r2SCAN+rVV10 run on Ce3BiTe2 [P-3m1] finished: μ_0M_s = 0.06 T, absolute DOS spin polarization at EF = 11 %, FM stabilisation energy against the most favourable competing order = -11 meV per magnetic atom
r2SCAN meta-GGA run on CaGeIrO6 [P-31c] finished: TCW = -354 K
r2SCAN+rVV10 run on zinc-blende AlSb(110) covered by orthorhombic Cu3Sn(100) (remark: this method failed a lab check: work of separation) finished: interface separation energy = 1.19 J/m²
r2SCAN meta-GGA run on LaTl5S4(110) surface [C2/m], 8.1 Å film finished: E_vac − E_CBM = 3.42 eV
r2SCAN+rVV10 run on In4SnBi4 [I4/m] finished: formation energy per atom = 0.10 eV/atom
HSE06 hybrid DFT run on ZnIn2SnAs4(001) surface [I-42m], a half layer of In termination above 2 As, from the bulk band edges finished: surface ionisation energy = 4.73 eV
r2SCAN+rVV10 run on C12H16N2O4 [P-1] finished: E above hull = 249 meV per atom, cohesive energy = 4.67 eV/atom, density = 1.45 g/cm^3
r2SCANh run on RbPb2Cl5 [P21/c], on the r2SCAN+rVV10 structure finished: calculated minimum vertical gap between the valence and conduction bands = 4.80 eV [measured: band gap 4.83 eV (monoclinic)]
r2SCAN meta-GGA run on Zr4FeZn [P4/mcc] finished: dNN(Fe–Fe) = 2.64 Å, dNN(Zn–Zn) = 2.64 Å, nearest-neighbour bond length d(Zr–Fe) = 2.76 Å
G0W0@HSE06 run on Sn2Ta2O7 [Fd-3m], on the r2SCAN structure finished: calculated energy gap = 2.82 eV
r2SCAN meta-GGA run on TiNi2Cu2 [Immm] finished: formation energy per atom = -0.20 eV/atom
r2SCAN meta-GGA run on L12 ZrIr3 finished: volume-specific absorption cross-section σ_abs/V of a small sphere in H₂O (400–700 nm) = 9.7 μm²/μm³, volume-specific absorption cross-section σ_abs/V of a small sphere in H₂O (700–1350 nm) = 4.9 μm²/μm³